Computed values

compound & symmetry & functional & remark & result \\
\hline
Tl$_3$Zn$_2$F$_7$ & Cmmm & r2SCAN meta-GGA & - & conventional cell volume 376.6 Å³; number of atoms in the cell 24; volume per atom 15.69 Å³ \\
ScRhGe & Pnma & PET-OMat-S (machine-learned potential) & - & cell volume 203.4 Å³; number of formula units Z 4 \\
cubic Mg3TlN & Pm-3m & PET-OMAD-S (machine-learned potential) & - & cell volume (Z = 1) 83.01 Å³ \\
(NH$_4$)$_2$VO(P$_2$O$_7$) & P4bm & r2SCAN+U+rVV10 & - & cell volume (42 atoms) 388.5 Å³ \\
Co2Si-type Ni$_2$Ge & - & SevenNet-0 (machine-learned potential) & - & unit cell volume (12 atoms) 142.7 Å³ \\
Cr2GeC MAX phase & P63/mmc & PBE+D3 & - & unit cell volume (8 atoms) 87.52 Å³; volume per atom 10.94 Å³ \\
HfZrNiCo & F$\bar{4}$3m & r2SCAN meta-GGA & doubtful: a missing or small moment may come from starting with too little spin, or none & unit-cell volume (Z = 4) 252.6 Å³ \\
Ga$_2$AlInAs$_3$Sb & Pmm2 & GGA-PBEsol & - & unit cell volume 203.3 Å³; number of atoms in the cell 8 \\
CaMg$_3$ & Cmcm & r2SCAN meta-GGA & - & volume of the conventional unit cell 429.6 Å³; number of formula units Z 4 \\
Y$_3$GaS & P2$_1$/m & r2SCAN+rVV10 & - & cell volume 254.8 Å³; number of atoms in the cell 10 \\
NaMnF3 & Pnma & GGA-PBE & - & volume of the unit cell 263.4 Å³; number of atoms in the cell 20 \\
SrCa2V2O8 & C2/m & GGA-PBEsol & - & unit cell volume (Z = 2) 339.0 Å³ \\